1. GaAlP2O8 in No. 5: r²SCAN mh* (20° from c*) 4.3 m_e, b-axis hole effective mass 4.5 m_e, m* of holes at 20° from the a-axis 7.1 m_e
2. TcCs2F6 in No. 164, at T = 300 K: r²SCAN frequency at which the normalised accumulated lattice thermal conductivity reaches 50% 44 cm^-1, frequency at which the normalised accumulated lattice thermal conductivity reaches 90% 111 cm^-1
3. Na4Mn2Sc3RhO10 in P3m1: r²SCAN atomic volume 11.6 Å3/atom
4. V2TiZr2N5 in R3m, +0.75% uniaxial strain along [0001]: PET-OMat-S (machine-learned potential) atomic volume 10.4 Å3/atom